Simulation summary

- VMn2Ga [I4/mmm]: PBEsol+DMFT maximum long-time d-shell magnetic moment in the paramagnetic phase 1.691 Bohr magnetons, largest unscreened (instantaneous) d-shell local moment 2.612 Bohr magnetons, mass enhancement factor 3.289
- Y3IrNi2 [P4/mmm]: PBEsol+DMFT maximum long-time d-shell magnetic moment in the paramagnetic phase 0.064 Bohr magnetons, largest unscreened (instantaneous) d-shell local moment 0.993 Bohr magnetons, mass enhancement factor 1.121
- MgScRh4 [F-43m]: PBEsol+DMFT maximum long-time d-shell magnetic moment in the paramagnetic phase 0.075 Bohr magnetons, largest unscreened (instantaneous) d-shell local moment 1.217 Bohr magnetons, mass enhancement factor 1.170
- Ta4NbMo2C7 [Cm], Cr_Mo (site 1 of 2), 1 out of 6: PBEsol+DMFT maximum long-time d-shell magnetic moment in the paramagnetic phase 1.791 Bohr magnetons, largest unscreened (instantaneous) d-shell local moment 2.501 Bohr magnetons
- MgYRh2Ga2 [P-3m1]: PBEsol+DMFT maximum long-time d-shell magnetic moment in the paramagnetic phase 0.043 Bohr magnetons, largest unscreened (instantaneous) d-shell local moment 1.125 Bohr magnetons, mass enhancement factor 1.042
- VCo3Al2 [P4/mmm], +2.4% [001] uniaxial strain, lateral dimensions fixed: PBEsol+DMFT maximum long-time d-shell magnetic moment in the paramagnetic phase 0.453 Bohr magnetons, largest unscreened (instantaneous) d-shell local moment 1.896 Bohr magnetons, mass enhancement factor 1.662
- Mn3FeS6 [R-3], Ni_Mn (site 1 of 2), 1 out of 9: PBEsol+DMFT maximum long-time d-shell magnetic moment in the paramagnetic phase 3.777 Bohr magnetons, largest unscreened (instantaneous) d-shell local moment 3.927 Bohr magnetons
- WMoC2 [Amm2]: PBEsol+DMFT maximum long-time d-shell magnetic moment in the paramagnetic phase 0.066 Bohr magnetons, largest unscreened (instantaneous) d-shell local moment 1.701 Bohr magnetons, mass enhancement factor 1.031
- C4H8CuN2O4 [P21/c], at 6 gigapascals: PBEsol+DMFT maximum long-time d-shell magnetic moment in the paramagnetic phase 0.805 Bohr magnetons, largest unscreened (instantaneous) d-shell local moment 0.910 Bohr magnetons
- Cu2RhAl3 [P4/mmm]: PBEsol+DMFT maximum long-time d-shell magnetic moment in the paramagnetic phase 0.062 Bohr magnetons, largest unscreened (instantaneous) d-shell local moment 1.078 Bohr magnetons, mass enhancement factor 1.046
- Zr3NbTi2Ge4 [Amm2], (100) in-plane biaxial strain of -0.8%: PBEsol+DMFT maximum long-time d-shell magnetic moment in the paramagnetic phase 0.287 Bohr magnetons, largest unscreened (instantaneous) d-shell local moment 1.746 Bohr magnetons, mass enhancement factor 1.154
- CsRu2As2(101) surface [I4/mmm], film 3.9 angstroms in thickness: PBEsol+DMFT maximum long-time d-shell magnetic moment in the paramagnetic phase 0.398 Bohr magnetons, largest unscreened (instantaneous) d-shell local moment 1.568 Bohr magnetons, mass enhancement factor 1.408
- NiAlGe [F-43m], Pd substituting for Ni, 1 in 8: PBEsol+DMFT maximum long-time d-shell magnetic moment in the paramagnetic phase 0.021 Bohr magnetons, largest unscreened (instantaneous) d-shell local moment 0.949 Bohr magnetons
- ScRhIn5 [P4/mmm], uniaxial [100] strain of -0.5%: PBEsol+DMFT maximum long-time d-shell magnetic moment in the paramagnetic phase 0.013 Bohr magnetons, largest unscreened (instantaneous) d-shell local moment 1.113 Bohr magnetons, mass enhancement factor 1.019
- Ta5VCN5 [P3m1]: PBEsol+DMFT maximum long-time d-shell magnetic moment in the paramagnetic phase 0.000 Bohr magnetons, largest unscreened (instantaneous) d-shell local moment 1.689 Bohr magnetons, mass enhancement factor 1.021
- CrAs2Se6 [R3], (0001) in-plane biaxial strain of +1.6%: PBEsol+DMFT maximum long-time d-shell magnetic moment in the paramagnetic phase 2.800 Bohr magnetons, largest unscreened (instantaneous) d-shell local moment 3.133 Bohr magnetons